First-principles data

1. CuAu7Al2 intermetallic (#139): r2SCAN colour CIELAB (L*) 91, colour CIELAB (a*) -1, colour CIELAB (b*) 12, colour CIELAB (C*) 12
2. ScPdPt6 intermetallic (#123): r2SCAN colour CIELAB (L*) 84, colour CIELAB (a*) -1, colour CIELAB (b*) 0.00, colour CIELAB (C*) 1
3. Mn2Co2IrPtGa2 (P-4m2): r2SCAN colour CIELAB (L*) 74, colour CIELAB (a*) -4, colour CIELAB (b*) -2, colour CIELAB (C*) 4
4. magnesium copper gallium germanide (Mg3CuGa3Ge2) (#189): r2SCAN colour CIELAB (L*) 83, colour CIELAB (a*) 5, colour CIELAB (b*) -1, colour CIELAB (C*) 5